[r²SCAN+rVV10] glassy HfAlON (34.2 at.% Hf, 4.2 at.% Al, 35.1 at.% O and 26.5 at.% N) (remark: a learned potential made the glass): mean Born charge of Al = 3.03 e, mean Born charge of Hf = 4.80 e, mean Born charge of N = -3.22 e, mean Born charge of O = -2.63 e
[DFT-r2SCAN] SrPt2InGe in P21/m: distance between the nearest platinum and germanium atoms = 2.46 angstrom, distance between the nearest platinum and indium atoms = 2.76 angstrom, distance between the nearest strontium and platinum atoms = 3.15 angstrom
[DFT-PBEsol] Ag4Tl4S6TeSe in P1, +3.6% [001] uniaxial strain: longest Se–neighbour distance in the first coordination sphere = 2.686 angstrom, mean transverse strain ε_trans = -1.361 %
[r²SCAN with spin–orbit coupling] CaP7 in P21/c, electrons (remark: The undoped crystal's own electrons and holes change the coefficient by 10 μV/K or more up to 10¹⁸ per cm³ at 900 K, and the second set's often at heavier doping and lower temperature too. Those values hang on the gap, and on giving electrons and holes the same relaxation time. r2SCAN usually makes a gap too narrow. HSE06 gives these bands a gap of 1.62 eV): Seebeck coefficient at room temperature and a carrier concentration of 1e+18 cm⁻³ = -504 uV/K, Seebeck coefficient at room temperature and a carrier concentration of 1e+19 cm⁻³ = -308 uV/K, Seebeck coefficient at room temperature and a carrier concentration of 1e+20 cm⁻³ = -136 uV/K, Seebeck coefficient at room temperature and a carrier concentration of 1e+21 cm⁻³ = -47 uV/K
[DFT-HSE06] AgIn3As2S2 in P-4m2, at 3 GPa: relative change in volume ΔV/V0 = -4.649 %
[DFT-PBEsol] Sc5Ag4Zn in P4/mmm: ΔHf = -0.3 eV atom⁻¹
[HSE06 with spin–orbit coupling] Y2O2(CN2) in P63/mmc, conduction-band electrons: Seebeck coefficient at 600 K and a carrier concentration of 1e+18 cm⁻³ = -564 uV/K, Seebeck coefficient at 600 K and a carrier concentration of 1e+19 cm⁻³ = -366 uV/K, Seebeck coefficient at 600 K and a carrier concentration of 1e+20 cm⁻³ = -182 uV/K, Seebeck coefficient at 600 K and a carrier concentration of 1e+21 cm⁻³ = -70 uV/K
[DFT-r2SCAN] BeZnSi2P4 in I-4, (001) surface, ending in half a plane of ZnSi over 2 P, from the bulk band edges: conduction band minimum below the vacuum level = 3.4 eV
[DFT-r2SCAN] Nb14VW in P4/mmm: electronic density of states N(EF) with SO coupling = 1.15 per eV per atom, cohesive energy per atom with spin-orbit coupling (SOC) = 6.32 eV atom⁻¹
[DFT-HSE06] Fr2NbF6 in C2/m: calculated smallest direct band-gap energy Eg,dir = 2.34 eV
[r²SCAN+rVV10] Fe2TeSe in P4mm: number of 3d electrons per iron atom in filled states = 6.6, occupied Fe 3d band center relative to the valence band maximum = -3.42 eV, number of 5s electrons per tellurium atom in filled states = 1.9, occupied Te 5s band center relative to the valence band maximum = -11.59 eV, number of 5p electrons per tellurium atom in filled states = 4.5, occupied Te 5p band center relative to the valence band maximum = -3.12 eV
[DFT-r2SCAN] LaNiRu in Imma: site-projected magnetic moment of Ni = 0.15 Bohr magnetons, site-projected magnetic moment of Ru = 0.05 Bohr magnetons
[DFT-r2SCAN] Pd3PtZn6 in P21/m: ΔHf = -0.5 eV atom⁻¹
[r²SCAN+D3(BJ)] Ti2SSeTe2 in P3m1: min. optical phonon freq. at Γ (imag. as negative) = 17.40 cm^-1
[DFT-r2SCAN] Ca2N2F in C2/c, calculated at 600 K: median mean free path Λ of thermal energy carriers = 11 nm, median speed of heat-carrying phonons = 3.3 km s⁻¹, median heat-carrier lifetime = 3.1 ps
[DFT-r2SCAN] Ca2(HF)2(AsF6)(HF2)2F in P4322: ΔHf = -2.7 eV atom⁻¹